r²SCAN with HSE06 band edges run on Ti₂Ir₂BiAs (Pm, No. 6) finished: p-type pinning energy E_pin(p) − E_VBM = -0.19 eV, n-type Fermi-level limit below the conduction band edge = 0.17 eV
r2SCAN run on Ba2YNbO6 (Fm-3m), Y 3d core level, reference: yttrium, in space group 194 finished: EB referred to the valence-band maximum (VBM) = 154.37 eV, XPS binding energy shift = -1.43 eV, initial-state contribution to the core-level shift = -3.81 eV, BE shift due to core-hole screening = 2.38 eV
r²SCAN+rVV10 run on CsCoGaRuO₆ (C222₁, No. 20) finished: largest atom-resolved magnetic moment = 1.60 μ_B, saturation magnetisation μ_0M_s = 0.00 T, FM stabilisation energy against the most favourable competing order = -41 meV per magnetic atom
r²SCAN+rVV10 run on amorphous Zn75Si17Sn8 oxide (remark: a learned potential made the glass) finished: harmonic specific heat at 500 K = 0.596 J g⁻¹ K⁻¹, harmonic specific heat at 600 K = 0.617 J g⁻¹ K⁻¹
r2SCAN run on Sc₆Mg₂Co (Amm2, No. 38) finished: nearest-neighbour bond length d(Sc–Co) = 2.62 Å, nearest-neighbour bond length d(Sc–Mg) = 3.10 Å
r2SCAN run on Ni₄Pt₃ (I4/mmm, No. 139) finished: reflectivity (450 nm) = 63 %, reflectivity (550 nm) = 68 %, reflectivity (633 nm) = 73 %, reflectivity (650 nm) = 74 %
r2SCAN run on Ba5Sc6O14 (Cmc21) finished: static relative permittivity = 13
r2SCAN run on cesium cadmium phosphate (P2₁, No. 4) finished: Raman shift of the strongest line = 277 cm^-1, Raman peak area percent (strongest line) = 26, absolute Raman scattering efficiency of the strongest line = 48 ×10⁻⁹ per cm per sr, combined scattering efficiency of all Raman-active modes = 180 ×10⁻⁹ per cm per sr, average electronic permittivity εel = 2.72
r²SCAN+rVV10 with HSE06 band edges run on CaSnO₃(010) (Pnma) deposited on ZnSe(100) (F4̄3m), coincidence cell 2 finished: valence band step from ZnSe to CaSnO₃ = -1.90 eV, conduction band step from ZnSe to CaSnO₃ = -0.0371 eV
r²SCAN+rVV10 run on SrLa₄Te₅ (C2/m, No. 12) finished: imaginary part of the dielectric constant due to interband transitions at 0.5 eV = 61, imaginary part of the dielectric constant due to interband transitions at 0.75 eV = 13, imaginary part of the dielectric constant due to interband transitions at 1 eV = 4.8, imaginary part of the dielectric constant due to interband transitions at 1.25 eV = 3.1, imaginary part of the dielectric constant due to interband transitions at 1.5 eV = 2.5, imaginary part of the dielectric constant due to interband transitions at 2 eV = 3.5
r2SCAN run on BaMgIrAl₂ (P4/mmm, No. 123) finished: Mg NQCC (absolute value) = 24.7 MHz, frequency of the uppermost Mg NQR line = 7.40 MHz, Vzz(Al) = -7.50 ×10²¹ V/m², (Vxx − Vyy)/Vzz at the Al site = 0.22, Al NQCC (absolute value) = 26.6 MHz, frequency of the uppermost Al NQR line = 7.90 MHz
LDA run on L12 Ni₃Pd (Pm3̄m, No. 221) finished: volume = 11 Å³ per atom
r²SCAN+rVV10 run on BaAu2SbAs (P21/m), (100) surface, ending in Au over BaAuAs finished: Δz of surface Au (positive away from the slab center) = -0.30 Å
r2SCAN run on ZrCoAs(210) slab (Pnma, No. 62) finished: workfunction = 3.8 eV
r²SCAN+rVV10 run on Cs₃TlBr₆ (P2₁/c, No. 14) finished: number of electrons in occupied 5p states per Cs atom = 6.0, barycentre of the filled part of the Cs 5p band referenced to the valence band edge Ev = -6.42 eV, number of electrons in occupied 6s states per Tl atom = 1.1, barycentre of the filled part of the Tl 6s band referenced to the valence band edge Ev = -5.17 eV, number of electrons in occupied 6p states per Tl atom = 1.4, number of electrons in occupied 4p states per Br atom = 5.5
r2SCAN run on YRh₂Sb₂ (P4/nmm, No. 129) finished: total spin magnetic moment with spin-orbit coupling = 0.33 μB per formula unit